Calculated properties

rhombohedral bismuth oxide fluoride (R-3m) by r2SCAN meta-GGA → hole eff. mass (ab plane) 1.9 m_e, hole eff. mass (c direction) 2.6 m_e
tetragonal LiLaS2 (I4_1/amd), at the lattice parameters of LiYS2 by HSE06 hybrid DFT → calculated bandgap energy 2.44 eV
trigonal KCdPuCl6 (P-31c) by r2SCAN+rVV10 shifted to the HSE06 gap → static refractive index n(0) 1.65, optical permittivity ε_opt 2.71, refractive index at 589 nm 1.66, Δn(λ → ∞) 0.029, birefringence at 589 nm 0.032, νd 52
HgBe4Se5 (P3) by r2SCAN+rVV10 → density 5.45 g/cm3, energy above the lowest-energy combination of other phases 53 meV/atom, cohesive energy 3.73 eV per atom
orthorhombic MgPtZn2 (Pmmn) by r2SCAN meta-GGA → spectral reflectance R(λ) at 450 nm 40 %, spectral reflectance R(λ) at 550 nm 66 %, spectral reflectance R(λ) at 633 nm 73 %, spectral reflectance R(λ) at 650 nm 73 %
MgZn3O4 (P-43m), at 6 GPa by r2SCAN meta-GGA → volume per atom 11.4 Å^3/atom
CuPN2 (I-42d), (102) surface, ending in N over Cu2P2N2 by r2SCAN meta-GGA → calculated band gap at the surface 0.00 eV
tetragonal Fe2GaSi (P4/mmm) by r2SCAN meta-GGA → unscreened Drude plasma energy 5.19 eV, minimum Drude plasma frequency over polarization directions 4.87 eV, lowest-energy plasmon 22.19 eV, opaque-surface solar absorptance α_sol 49 %, fraction of daylight transmitted by a 10-nm-thick film 26 %, width of the hyperbolic frequency range 0.00 eV
tetragonal Tl2TaSCl5 (I4mm) by r2SCAN+rVV10 → hole eff. mass (ab plane) 0.86 m_e, hole eff. mass (c direction) 2.9 m_e
hexagonal Zr3Rh2PtAl3 (P-62m) by r2SCAN meta-GGA → Vzz(Al) 1.05 ×10²¹ V/m², asymmetry parameter η of the Al EFG tensor 0.30, absolute value of the nuclear quadrupole coupling constant of aluminum 3.72 MHz, highest nuclear quadrupole resonance frequency of aluminum 1.10 MHz
P4/mmm BaNb4O6(001) on P4/nmm LaSF(001) by r2SCAN+rVV10 (remark: this method failed a lab check: work of separation) → work of separation per unit area 1.26 J m⁻²
hexagonal BaPtTe (P6_3/mmc) by PET-OMAD-S (machine-learned potential) → min. optical phonon freq. at Γ (imag. as negative) 46.40 cm-1
Hf3NiRh2Ga2Al (Amm2) by r2SCAN meta-GGA → ratio of absorption cross-section to particle volume for a small sphere suspended in water at wavelengths of 400 to 700 nm 11 μm²/μm³, ratio of absorption cross-section to particle volume for a small sphere suspended in water at wavelengths of 700 to 1350 nm 4.2 μm²/μm³
monoclinic Pt3S3Te2Se (Cm) by r2SCAN+D3(BJ) → volume per atom 21.5 Å^3/atom
AcMgON (Pca21) by r2SCAN meta-GGA → calculated bandgap energy 1.51 eV
monoclinic Ti3CoPt (P2_1/m) by r2SCAN meta-GGA → ρ × λ (worst axis) 37.9 ×10⁻¹⁶ Ω m²
orthorhombic WPdPt (Cmcm), ε_biax = +3.6% in the (100) plane, all other strains zero by HSEsol → electronic DOS in a window of about ±0.2 eV centered on the Fermi energy 0.508 states/eV per atom, E_strained − E_unstrained 79.77 meV/atom, average in-plane stress (σxx + σyy)/2 (tensile > 0) 22.15 GPa
monoclinic Rb2Mn2C12O12·2H2O (P2_1/c) by r2SCAN+rVV10 → total magnetic moment per atom 0.00 μB/atom
orthorhombic Na2EuZnSb2 (Pmc2_1) by r2SCAN+rVV10 → total magnetic moment per atom 1.17 μB/atom
triclinic BiNiCrO5 (P-1) by r2SCAN+U → occupation n_3d per Cr atom 3.9, normalized first moment of the occupied Cr 3d projected density of states about the VBM -4.69 eV, occupation n_2p per O atom 4.9, normalized first moment of the occupied O 2p projected density of states about the VBM -4.12 eV
Pnma ThSe2(001) on R-3c ZnCO3(10-14) by r2SCAN+rVV10 → work of separation per unit area 0.877 J m⁻², shortest interatomic distance across the interface 2.44 angstrom, interfacial dipole -0.139 eV
monoclinic potassium lutetium double phosphate (P2_1/m) by r2SCAN meta-GGA → Pugh ratio (K/G) 1.47, longitudinal wave speed cL 4.95 km s⁻¹, sound velocity vT (shear mode) 2.96 km s⁻¹, average sound speed v_avg 3.28 km s⁻¹, Debye temperature TD 401 K, κph,min 1.0 W/(m·K)
tetragonal CaScPt2Al (I-4m2) by DFT (PBEsol) → min. optical phonon freq. at Γ (imag. as negative) 91.29 cm-1, ρab (phonon-limited, 300 K) 22.72 μΩ·cm, phonon-limited resistivity along the c axis at 300 K 21.26 μΩ·cm, EPC constant λ 0.300, electron mean free path λ (300 K) 7.603 nm
Zr3C2 (R3m) by PET-OMAD-S (machine-learned potential) (remark: without LO-TO splitting) → maximum zone-center phonon frequency (no LO-TO splitting) 577 cm-1